{"formula": "Sn4Hf2Ca", "sg": "I4/mmm", "xc": "DFT (r2SCAN)", "magnetic moment per formula unit [μB]": 0.00}
{"formula": "CuBaAs", "sg": "P63/mmc", "xc": "r2SCAN+rVV10", "net moment [μB/formula unit]": 0.00}
{"formula": "GaMnCo2", "sg": "Pm-3m", "xc": "DFT-PBEsol", "remark": "another spin order may be lower", "net moment per formula unit [μB]": 4.05}
{"formula": "Ti4MnNiZnMgO12", "sg": "P1", "xc": "r2SCAN+U", "net magnetisation [μB per formula unit]": 0.00}
{"formula": "CuCaNa2F7", "sg": "Cmmm", "xc": "DFT (r2SCAN)", "net magnetic moment [μB per formula unit]": 0.00}
{"formula": "AlGaMn4C2", "sg": "P-6m2", "xc": "DFT-PBE", "remark": "other calculations of this phase find no net moment", "magnetic moment per formula unit [μB]": 6.95}
{"formula": "CoMg6O8", "sg": "Fm-3m", "xc": "r2SCAN+U", "net moment [μB/formula unit]": 0.00}
{"formula": "MnCuOSe", "sg": "Pc", "xc": "r2SCAN+rVV10", "remark": "the magnetic order is undecided", "net magnetisation [μB per formula unit]": 1.47}
{"formula": "PdNa2Se2", "sg": "Cmc21", "xc": "vdW-DF-cx", "total spin moment per formula unit [μB]": 0.00}
{"formula": "AgSbTe", "sg": "C2/m", "xc": "DFT (r2SCAN)", "net moment [μB/formula unit]": 0.00}
{"formula": "Sm18Si4As17", "sg": "P3m1", "xc": "DFT (r2SCAN)", "remark": "4f moments left out", "total spin moment per formula unit [μB]": 0.00}
{"formula": "AlTh4As3", "sg": "P2/c", "xc": "r2SCAN+rVV10", "total spin moment [μB per formula unit]": 0.00}
{"formula": "KFeRuF6", "sg": "Imma", "xc": "PBE+U", "remark": "another spin order may be lower", "net magnetisation [μB per formula unit]": 5.00}
{"formula": "zirconium nitride fluoride (ZrNF)", "sg": "P21/c", "xc": "r2SCAN+rVV10", "total spin moment per formula unit [μB]": 0.00}
{"formula": "L12 MnPt3", "sg": "Pm-3m", "xc": "DFT-PBEsol", "total magnetic moment [μB/formula unit]": 4.16}
{"formula": "PbS4", "sg": "P41212", "xc": "r2SCAN+rVV10", "net moment [μB/formula unit]": 0.00}
{"formula": "GaCo2Ir2Cr2Si", "sg": "P-4m2", "xc": "DFT (LDA)", "remark": "another spin order may be lower", "net magnetic moment [μB/formula unit]": 6.98}
{"formula": "Ti3Re3BeSi2", "sg": "P-62m", "xc": "DFT-PBE", "magnetic moment [μB/formula unit]": 0.00}
{"formula": "calcium hafnate (CaHfO3)", "sg": "R3c", "xc": "DFT (r2SCAN)", "magnetic moment [μB per formula unit]": 0.00}
{"formula": "Al5PdCu4O10", "sg": "R-3m", "xc": "DFT (r2SCAN)", "total spin moment [μB per formula unit]": 0.00}
{"formula": "RuMnSi", "sg": "Pnma", "xc": "DFT (r2SCAN)", "total spin moment [μB/formula unit]": 0.00}
{"formula": "In4AsS3", "sg": "I4/mmm", "xc": "DFT (r2SCAN)", "magnetic moment [μB per formula unit]": 0.00}
{"formula": "vanadium(II) phosphate (V3(PO4)2)", "sg": "R-3m", "xc": "r2SCAN+U", "total spin moment per formula unit [μB]": 0.00}
{"formula": "Cs3B12H12Br", "sg": "R-3m", "xc": "DFT (r2SCAN)", "total spin moment per formula unit [μB]": 0.00}
{"formula": "Rh2SrH7", "sg": "Cmmm", "xc": "DFT (r2SCAN)", "net magnetisation [μB per formula unit]": 0.00}
{"formula": "Mg31SrGe16", "sg": "I-43m", "xc": "B3LYP", "magnetic moment [μB/formula unit]": 0.00}
{"formula": "Ti2Mn2CaSr3O12", "sg": "Cmm2", "xc": "r2SCAN+U", "net magnetic moment [μB/formula unit]": 3.0}
{"formula": "Ni3Sc7P3S5", "sg": "Pmm2", "xc": "DFT (r2SCAN)", "net magnetic moment [μB per formula unit]": 0.00}
{"formula": "CrVO4-type vanadium(III) phosphate", "sg": "Cmcm", "xc": "DFT-PBE", "M_tot per f.u. [Bohr magnetons]": 0.00}
{"formula": "SnCuHf", "sg": "F-43m", "xc": "DFT (r2SCAN)", "total spin moment per formula unit [μB]": 0.00}
{"formula": "ZnFe3Ge2", "sg": "P6/mmm", "xc": "DFT (LDA)", "remark": "other calculations of this phase find no net moment", "total magnetic moment [μB per formula unit]": 4.62}
{"formula": "Cd6Mg2Ca", "sg": "Immm", "xc": "r2SCAN+rVV10", "magnetic moment [μB per formula unit]": 0.00}